formula; space group; method; remark; result
Cs2AgYBr6; Fm-3m, cubic; r2SCAN+rVV10; -; unit cell volume (40 atoms) 1388 Å³
GaAl5SbAs5; Pm; SevenNet-l3i5 (machine-learned potential); -; "unit cell volume 297.8 Å³; number of atoms in the cell 12"
C40 TiSi2; P6222; r²SCAN; -; unit cell volume (Z = 3) 125.8 Å³
BaLa2NiO5; Immm; r2SCAN+U; -; "unit cell volume 278.3 Å³; number of atoms in the cell 18"
ErCoSn; Pnma, orthorhombic; PBE; -; "unit cell volume (12 atoms) 239.9 Å³; volume per atom 19.99 Å³"
MgZnSe2; R-3m, rhombohedral; PBEsol; -; "unit cell volume (hexagonal axes) 231.4 Å³; number of formula units Z 3; volume per atom 19.29 Å³"
ScOs2As; Fm-3m; r2SCAN+rVV10; -; "unit cell volume 236.2 Å³; number of formula units Z 4; volume per atom 14.76 Å³"
Ti5ZnSb2; I4/mcm, tetragonal; r²SCAN; -; "unit cell volume 562.2 Å³; number of atoms in the cell 32; volume per atom 17.57 Å³"
BeSe; P-3m1, trigonal; HSE06+D3; -; "unit cell volume (4 atoms) 73.50 Å³; volume per atom 18.37 Å³"
CsLiTa2O6; R3m, rhombohedral; PBE; -; "unit cell volume (hexagonal axes, 30 atoms) 414.0 Å³; volume per atom 13.80 Å³"
BaSrTi2O6; P4/mmm, tetragonal; PET-OMAD-S (machine-learned potential); doubtful: the cells may differ in a second way, such as a distortion that only some of them made, so their differences needn't come from the stated change; unit cell volume (10 atoms) 121.7 Å³
Cd3Hg2ZnTe6; P3m1; Stillinger-Weber (force field); -; unit cell volume (12 atoms) 394.1 Å³
NaTh2P3; Immm, orthorhombic; HSEsol; -; "unit cell volume 303.6 Å³; number of formula units Z 2"
Tl2Al5; C2/m, monoclinic; PBEsol; -; "unit cell volume (Z = 2) 292.0 Å³; volume per atom 20.85 Å³"
InSc2N3; Immm; PBE; -; unit cell volume (12 atoms) 144.6 Å³
SrZnGe; P6_3/mmc, hexagonal; r²SCAN; -; "unit cell volume (12 atoms) 294.8 Å³; volume per atom 24.57 Å³"